Calculated properties

AgNi2IO6 (R3) ((0001) plane strained biaxially by +1%) was studied in PET-OMat-S (machine-learned potential) (remark: not the ground state), where its E_strain equals 1.756 meV atom⁻¹ and its mean in-plane stress (negative in compression) equals 2.341 GPa.

Within MACE-MPA-0 (machine-learned potential), WMo2Cr (F-43m) (-2.25% (001) biaxial strain, out-of-plane dimension fixed) is found to have an E_strain of 39.36 meV atom⁻¹ and a mean in-plane stress (negative in compression) of -20.24 GPa.

Within MEAM (force field), Cr3FeCo4 (I4/mmm) (-3% biaxial strain in the (001) plane) is found to have an E_strain of 8.692 meV atom⁻¹ and a mean in-plane stress (negative in compression) of -4.620 GPa.

Sr3In2O6 (I4/mmm) ((001) plane strained biaxially by -0.75%) was studied in MACE-MPA-0 (machine-learned potential), where its E_strain equals 1.191 meV atom⁻¹ and its mean in-plane stress (negative in compression) equals -1.574 GPa.

ordered BeHg0.5Zn0.5Te0.5Se1.5 (Cm) ((001) plane strained biaxially by +1.6%) was studied in PET-MAD-S 1.6 (machine-learned potential), where its E_strain equals 3.597 meV atom⁻¹ and its mean in-plane stress (negative in compression) equals 1.572 GPa.

tetragonal PdO (P42/mmc) (+1% uniaxial strain along [001]) was studied in LAK, where its E_strain equals 0.744 meV atom⁻¹ and its uniaxial stress (+ tensile, − compressive) equals 1.877 GPa.

Zn2GeSiN4 (I-4) (-3% biaxial strain in the (001) plane) was studied in PBEsol, where its E_strain equals 17.20 meV atom⁻¹ and its mean in-plane stress (negative in compression) equals -8.486 GPa.

Within PET-OMat-S+D3(BJ) (machine-learned potential), AgZnNbO4 (I-4) ((001) plane strained biaxially by +1.5%) is found to have an E_strain of 0.614 meV atom⁻¹ and a mean in-plane stress (negative in compression) of 0.403 GPa.

Within r²SCAN, Pb3Mg2Se5 (R-3m) ((11-20) plane strained biaxially by -1%) is found to have an E_strain of 1.656 meV atom⁻¹ and a mean in-plane stress (negative in compression) of -1.013 GPa.

In5C3N (P63mc) ((10-10) plane strained biaxially by +0.75%) was studied in vdW-DF2, where its E_strain equals 0.644 meV atom⁻¹ and its mean in-plane stress (negative in compression) equals 0.856 GPa.

ZnGaAsS (R3m) (-0.8% biaxial strain in the (0001) plane) was studied in PBEsol, where its E_strain equals 1.755 meV atom⁻¹ and its mean in-plane stress (negative in compression) equals -1.319 GPa.

Within LDA, K3InBr4 (I4/mmm) ((001) plane strained biaxially by +3.6%) is found to have an E_strain of 13.24 meV atom⁻¹ and a mean in-plane stress (negative in compression) of 1.620 GPa.